{"formula": "orthoferrite TbFeO₃", "case": "at T = 600 K", "xc": "r2SCAN+U", "lattice thermal conductivity [W/(m K)]": 3.0, "isotopically pure lattice thermal conductivity [W/(m K)]": 3.0, "lattice thermal conductivity in 100 nm grains [W/(m K)]": 2.4, "lattice thermal diffusivity [mm²/s]": 0.87, "isochoric heat capacity [MJ/(m³ K)]": 3.43, "heat capacity weighted anharmonic linewidth percent of frequency": 5.4}
{"formula": "Sr₅Au₂O₈", "sg": "#139", "case": "at T = 300 K", "xc": "r2SCAN", "lattice thermal conductivity [W/(m K)]": 4.6, "isotopically pure lattice thermal conductivity [W/(m K)]": 4.7, "lattice thermal conductivity in 100 nm grains [W/(m K)]": 3.4, "lattice thermal diffusivity [mm²/s]": 2.0, "isochoric heat capacity [MJ/(m³ K)]": 2.34, "heat capacity weighted anharmonic linewidth percent of frequency": 2.6}
{"formula": "MgHgSi₂P₄", "sg": "#82", "case": "at T = 300 K", "xc": "r2SCAN", "lattice thermal conductivity (a) [W/(m K)]": 7.2, "lattice thermal conductivity (b) [W/(m K)]": 7.2, "lattice thermal conductivity (c) [W/(m K)]": 7.1}
{"formula": "Mg₂NiO₃", "sg": "#164", "case": "at T = 300 K", "xc": "r2SCAN+U", "lattice thermal conductivity [W/(m K)]": 25, "isotopically pure lattice thermal conductivity [W/(m K)]": 27, "lattice thermal conductivity in 100 nm grains [W/(m K)]": 15, "lattice thermal diffusivity [mm²/s]": 7.3, "isochoric heat capacity [MJ/(m³ K)]": 3.40, "heat capacity weighted anharmonic linewidth percent of frequency": 0.94}
{"formula": "Mg₂Al₃TiS₈", "sg": "#166", "case": "at T = 300 K", "xc": "r2SCAN", "lattice thermal conductivity (a) [W/(m K)]": 7.5, "lattice thermal conductivity (b) [W/(m K)]": 7.5, "lattice thermal conductivity (c) [W/(m K)]": 7.4}
{"formula": "lithium gadolinium tetraphosphate", "sg": "#15", "case": "at T = 300 K", "xc": "r2SCAN", "lattice thermal conductivity [W/(m K)]": 2.9, "isotopically pure lattice thermal conductivity [W/(m K)]": 2.9, "lattice thermal conductivity in 100 nm grains [W/(m K)]": 2.2, "lattice thermal diffusivity [mm²/s]": 1.4, "isochoric heat capacity [MJ/(m³ K)]": 2.09, "heat capacity weighted anharmonic linewidth percent of frequency": 1.8}
{"formula": "YH₂Br", "sg": "#164", "case": "at T = 300 K", "xc": "r2SCAN+rVV10", "lattice thermal conductivity [W/(m K)]": 9.1, "isotopically pure lattice thermal conductivity [W/(m K)]": 9.2, "lattice thermal conductivity in 100 nm grains [W/(m K)]": 6.2, "lattice thermal diffusivity [mm²/s]": 5.8, "isochoric heat capacity [MJ/(m³ K)]": 1.58, "heat capacity weighted anharmonic linewidth percent of frequency": 1.3}
{"formula": "Y₂NiCoO₆", "sg": "#14", "case": "at T = 600 K", "xc": "r2SCAN+U", "lattice thermal conductivity (a) [W/(m K)]": 3.6, "lattice thermal conductivity (b) [W/(m K)]": 3.5, "lattice thermal conductivity (c) [W/(m K)]": 4.0}
{"formula": "Cu₂HgSnSe₄", "sg": "#31", "case": "at T = 300 K", "xc": "r2SCAN+rVV10", "lattice thermal conductivity (a) [W/(m K)]": 1.8, "lattice thermal conductivity (b) [W/(m K)]": 1.5, "lattice thermal conductivity (c) [W/(m K)]": 1.7}
{"formula": "Ba₃OSe₂", "sg": "#15", "case": "at T = 300 K", "xc": "r2SCAN+rVV10", "lattice thermal conductivity [W/(m K)]": 0.62, "isotopically pure lattice thermal conductivity [W/(m K)]": 0.62, "lattice thermal conductivity in 100 nm grains [W/(m K)]": 0.54, "lattice thermal diffusivity [mm²/s]": 0.51, "isochoric heat capacity [MJ/(m³ K)]": 1.22, "heat capacity weighted anharmonic linewidth percent of frequency": 5.7}
{"formula": "MgNiF₆", "sg": "#148", "case": "at T = 600 K", "xc": "r2SCAN+U", "lattice thermal conductivity [W/(m K)]": 4.8, "isotopically pure lattice thermal conductivity [W/(m K)]": 4.8, "lattice thermal conductivity in 100 nm grains [W/(m K)]": 4.0, "lattice thermal diffusivity [mm²/s]": 1.4, "isochoric heat capacity [MJ/(m³ K)]": 3.52, "heat capacity weighted anharmonic linewidth percent of frequency": 4.3}
{"formula": "Y₆CrSi₂S₁₄", "sg": "#1", "case": "at T = 300 K", "xc": "r2SCAN", "lattice thermal conductivity [W/(m K)]": 1.6, "isotopically pure lattice thermal conductivity [W/(m K)]": 1.6, "lattice thermal conductivity in 100 nm grains [W/(m K)]": 1.2, "lattice thermal diffusivity [mm²/s]": 0.90, "isochoric heat capacity [MJ/(m³ K)]": 1.78, "heat capacity weighted anharmonic linewidth percent of frequency": 2.3}
{"formula": "Ca2TeF2", "sg": "I4/mmm", "case": "at 300 K", "xc": "r2SCAN", "lattice thermal conductivity [W/(m K)]": 4.0, "isotopically pure lattice thermal conductivity [W/(m K)]": 4.0, "lattice thermal conductivity in 100 nm grains [W/(m K)]": 3.1, "lattice thermal diffusivity [mm²/s]": 2.0, "isochoric heat capacity [MJ/(m³ K)]": 1.95, "heat capacity weighted anharmonic linewidth percent of frequency": 2.5}
{"formula": "Ba2ErRuO6", "sg": "Fm-3m", "case": "at 300 K", "xc": "r2SCAN", "lattice thermal conductivity [W/(m K)]": 7.3, "isotopically pure lattice thermal conductivity [W/(m K)]": 7.4, "lattice thermal conductivity in 100 nm grains [W/(m K)]": 5.2, "lattice thermal diffusivity [mm²/s]": 3.1, "isochoric heat capacity [MJ/(m³ K)]": 2.38, "heat capacity weighted anharmonic linewidth percent of frequency": 1.6}
{"formula": "Ba₂CuWO₆", "sg": "#139", "case": "at T = 300 K", "xc": "r2SCAN", "lattice thermal conductivity (a) [W/(m K)]": 6.0, "lattice thermal conductivity (b) [W/(m K)]": 6.0, "lattice thermal conductivity (c) [W/(m K)]": 3.3}
{"formula": "yttrium oxyorthogermanate", "sg": "#14", "case": "at T = 300 K", "xc": "r2SCAN", "lattice thermal conductivity [W/(m K)]": 4.3, "isotopically pure lattice thermal conductivity [W/(m K)]": 4.3, "lattice thermal conductivity in 100 nm grains [W/(m K)]": 3.0, "lattice thermal diffusivity [mm²/s]": 1.8, "isochoric heat capacity [MJ/(m³ K)]": 2.36, "heat capacity weighted anharmonic linewidth percent of frequency": 2.0}
{"formula": "Ba₂Ta₆O₁₅(SeO₃)₂", "sg": "#12", "case": "at T = 300 K", "xc": "r2SCAN", "lattice thermal conductivity [W/(m K)]": 2.1, "isotopically pure lattice thermal conductivity [W/(m K)]": 2.1, "lattice thermal conductivity in 100 nm grains [W/(m K)]": 1.9, "lattice thermal diffusivity [mm²/s]": 0.98, "isochoric heat capacity [MJ/(m³ K)]": 2.19, "heat capacity weighted anharmonic linewidth percent of frequency": 3.8}
{"formula": "Cr₂S₂IBr", "sg": "#25", "case": "at T = 600 K", "xc": "r2SCAN+rVV10", "lattice thermal conductivity (a) [W/(m K)]": 6.3, "lattice thermal conductivity (b) [W/(m K)]": 4.2, "lattice thermal conductivity (c) [W/(m K)]": 0.37}
{"formula": "HoPtSb", "sg": "#216", "case": "at T = 600 K", "xc": "r2SCAN", "lattice thermal conductivity [W/(m K)]": 2.9, "isotopically pure lattice thermal conductivity [W/(m K)]": 2.9, "lattice thermal conductivity in 100 nm grains [W/(m K)]": 2.2, "lattice thermal diffusivity [mm²/s]": 1.7, "isochoric heat capacity [MJ/(m³ K)]": 1.76, "heat capacity weighted anharmonic linewidth percent of frequency": 1.9}
{"formula": "PSe", "sg": "#14", "case": "at T = 300 K", "xc": "r2SCAN+rVV10", "lattice thermal conductivity [W/(m K)]": 0.73, "isotopically pure lattice thermal conductivity [W/(m K)]": 0.76, "lattice thermal conductivity in 100 nm grains [W/(m K)]": 0.63, "lattice thermal diffusivity [mm²/s]": 0.52, "isochoric heat capacity [MJ/(m³ K)]": 1.40, "heat capacity weighted anharmonic linewidth percent of frequency": 1.7}
{"formula": "BaPd₂S₄", "sg": "#11", "case": "at T = 600 K", "xc": "r2SCAN", "lattice thermal conductivity (a) [W/(m K)]": 1.4, "lattice thermal conductivity (b) [W/(m K)]": 1.9, "lattice thermal conductivity (c) [W/(m K)]": 1.1}
{"formula": "Ca₂NbWN₅", "sg": "#36", "case": "at T = 300 K", "xc": "r2SCAN", "lattice thermal conductivity [W/(m K)]": 4.7, "isotopically pure lattice thermal conductivity [W/(m K)]": 4.7, "lattice thermal conductivity in 100 nm grains [W/(m K)]": 3.7, "lattice thermal diffusivity [mm²/s]": 2.0, "isochoric heat capacity [MJ/(m³ K)]": 2.29, "heat capacity weighted anharmonic linewidth percent of frequency": 2.3}
{"formula": "Cu₂CdGeSe₂S₂", "sg": "#42", "case": "at T = 300 K", "xc": "r2SCAN", "lattice thermal conductivity (a) [W/(m K)]": 4.1, "lattice thermal conductivity (b) [W/(m K)]": 4.2, "lattice thermal conductivity (c) [W/(m K)]": 3.3}
{"formula": "hexagonal gallium(II) sulfide", "case": "at T = 600 K", "xc": "r2SCAN+rVV10", "lattice thermal conductivity [W/(m K)]": 12, "isotopically pure lattice thermal conductivity [W/(m K)]": 13, "lattice thermal conductivity in 100 nm grains [W/(m K)]": 7.3, "lattice thermal diffusivity [mm²/s]": 6.6, "isochoric heat capacity [MJ/(m³ K)]": 1.86, "heat capacity weighted anharmonic linewidth percent of frequency": 1.2}